Computed values

Compound	Symmetry	Functional	Result
Sc6SnSe5	C2/m	r2SCAN meta-GGA	first-neighbor distance r(Sc–Se) 2.73 angstrom; first-neighbor distance r(Sc–Sn) 2.81 angstrom
titanium nickel phosphide (Ti6NiP2)	No. 189	r2SCAN meta-GGA	first-neighbor distance r(Ti–Ni) 2.40 angstrom; first-neighbor distance r(Ti–P) 2.57 angstrom
ordered YCu2Ge0.5Si1.5	No. 115	r2SCAN meta-GGA	first-neighbor distance r(Cu–Si) 2.31 angstrom; first-neighbor distance r(Cu–Ge) 2.42 angstrom; first-neighbor distance r(Y–Si) 3.05 angstrom
ordered Hf0.25Ti0.75O2	No. 2	r2SCAN meta-GGA	first-neighbor distance r(Ti–O) 1.84 angstrom; first-neighbor distance r(Hf–O) 2.02 angstrom
cubic cesium silver iron chloride	-	r2SCAN+U+rVV10	first-neighbor distance r(Fe–Cl) 2.41 angstrom; first-neighbor distance r(Ag–Cl) 2.69 angstrom; first-neighbor distance r(Cs–Cl) 3.61 angstrom
C14H14MnN2O5S2	No. 15	r2SCAN+rVV10	first-neighbor distance r(Mn–O) 2.20 angstrom
CsCdAsO4	No. 148	r2SCAN meta-GGA	first-neighbor distance r(As–O) 1.67 angstrom; first-neighbor distance r(Cd–O) 2.28 angstrom; first-neighbor distance r(Cs–O) 3.07 angstrom
UHSI	R3m	r2SCAN+rVV10	first-neighbor distance r(U–H) 2.27 angstrom; first-neighbor distance r(U–S) 2.72 angstrom; first-neighbor distance r(H–I) 3.06 angstrom
gallium titanium sulfide (GaTi5S8)	No. 8	r2SCAN meta-GGA	first-neighbor distance r(Ti–S) 2.38 angstrom; first-neighbor distance r(Ga–S) 2.82 angstrom
Ti2FeCo	P4/mmm	r2SCAN meta-GGA	first-neighbor distance r(Ti–Co) 2.58 angstrom; first-neighbor distance r(Ti–Fe) 2.58 angstrom
potassium lithium silver chloride (K2LiAgCl4)	No. 74	r2SCAN+rVV10	first-neighbor distance r(Li–Cl) 2.69 angstrom; first-neighbor distance r(Ag–Cl) 2.78 angstrom; first-neighbor distance r(K–Cl) 3.00 angstrom
ordered Sr0.5Ca0.5At2	No. 10	r2SCAN+rVV10	first-neighbor distance r(Ca–At) 3.24 angstrom; first-neighbor distance r(Sr–At) 3.36 angstrom